Simulation summary

crystal; space group; case; functional; result; lab value
Fe₂YGeSi; I4mm, #107; -; DFT-r2SCAN; "energy above the ground-state hull 8 meV atom⁻¹; atomisation energy per atom 4.93 eV per atom; density of states at the Fermi level 0.27 per eV per atom; Sommerfeld constant without mass enhancement 3.20 mJ/(mol K²); volumetric mass density 6.20 g/cm³"; -
α-B; -; at 7.5 GPa; PET-OMAD-S (machine-learned potential); "softest optical mode frequency at q = 0 (negative if unstable) 513.1 cm-1; directionally averaged linear coefficient of thermal expansion (CTE) at 300 K 2.569 10⁻⁶/K; linear thermal expansivity normal to the c-axis at 300 K 1.185 10⁻⁶/K; CTE ∥ c at 300 K 5.337 10⁻⁶/K; Gruneisen gamma at 300 K 0.651; heat capacity C_p at 300 K 10.63 J/(mol K)"; "B (phase not stated) at ambient pressure: linear thermal expansion coefficient 5 10⁻⁶/K (296 K, boron fibre, density 2.4 g/cm3), linear thermal expansion coefficient 5 10⁻⁶/K (273 to 373 K); B (rhombohedral, R-3m) at ambient pressure: heat capacity 11.09 J/(mol K) (293 K); B (β, R-3m) at ambient pressure: linear thermal expansion coefficient 5 10⁻⁶/K (273 to 373 K), Grüneisen parameter 1 (high-temperature limit, thermal expansion data)"